Computed values

r²SCAN gives BaOsIrB2 (Cccm, No. 66) a bulk modulus B_0 of 102 GPa.
DFT-LDA predicts that SnGeSi2O8 (Immm, No. 71) has a volume of 9.2 Å3/atom.
AM05 predicts that delafossite ScCuO2 (R-3m, No. 166) (remark: doubtful: it includes the strain energy of another functional's geometry) has a formation energy per atom of -2.32 eV per atom.
r2SCAN+U gives Ag3MnF7 (Cm, No. 8) a hole mass 8° off the a-axis of 1.7 m_e, a m_h* (8° from c*) of 17 m_e and a hole effective mass along the b axis of 44 m_e.
r²SCAN predicts that the 237Np Mössbauer spectrum of CsBa2NpI8 (P2/m, No. 10) has a chemical isomer shift of neptunium with respect to NpAl2 of 29 mm/s.
r2SCAN+U gives the (111) surface of Ca2MnSnO6 (P21/c) a surface IP of 6.45 eV.
r²SCAN gives Ta5VRu4 (P4/mmm, No. 123) a total m_s (with SOC) of 0.80 μB per formula unit.
r2SCAN+SOC predicts that InSeS (P21/c) has a Seebeck coefficient S of the undoped material in its most conductive direction at 900 K of -476 uV/K, an intrinsic thermopower along the second most conductive direction at 900 K of -164 uV/K and a Seebeck coefficient S of the undoped material at 900 K along the principal axis of lowest conductivity of -679 uV/K.
vdW-DF3-opt1 gives Hf2Pt2Se7Te (P3m1, No. 156) (pressure: 8 GPa) a lowest q = 0 optical phonon frequency ν_opt (minus sign if imaginary) of 34.46 cm-1.
r2SCAN+SOC gives the (001) Pd4Te surface (P-421c, No. 114) (5.7 Å thick) a D(E) averaged from about 0.2 eV below to about 0.2 eV above E_F of 0.750 states/eV per atom.
r²SCAN gives EuNi12B6 (R-3m, No. 166) a ρ × λ (worst axis) of 18.8 ×10⁻¹⁶ Ω m².
r²SCAN gives NaSr2InI2Br4 (P1, No. 1) (remark: doubtful) a hole conductivity effective mass (directional harmonic mean) of 3.584 m_e.